| formula | symmetry | method | result |
|---|---|---|---|
| strontium palladium platinum nitride Sr₆Pd₂PtN | P2₁/c | DFT-r2SCAN | mean Bader charge (Sr) 1.28 e; mean Bader charge (Pd) -1.86 e; mean Bader charge (Pt) -1.93 e; mean Bader charge (N) -2.02 e |
| gold gallium antimonide Au₄Ga₃Sb₃ | P3m1 | DFT-r2SCAN | width of hyperbolic range 0.00 eV; mean interband ε2 from 800 to 2500 nm 67 |